DFT results

At the r²SCAN level, InNb3O9 [C2/c] shows a total spin moment of 0.00 μB per formula unit.
At the r²SCAN level, Ag4Zn [Pnma] shows a total spin moment of 0.00 μB per formula unit.
According to r2SCAN+U, CaMn8Fe15O32 [P-1] has a total spin moment of 44.00 μB per formula unit.
At the TASK level, Rb4IrS4 [C2/m] (remark: not the ground state) shows a total spin moment of 3.00 μB per formula unit.
At the r2SCAN+rVV10 level, ZrCl4 [P21/c] shows a total spin moment of 0.00 μB per formula unit.
According to r²SCAN, Sc6Au5Zn [Cmmm] has a total spin moment of 0.00 μB per formula unit.
At the r²SCAN level, glaserite-type Rb3YV2O8 shows a total spin moment of 0.00 μB per formula unit.
According to r²SCAN, La2Pd3Ge5 [Ibam] has a total spin moment of 0.00 μB per formula unit.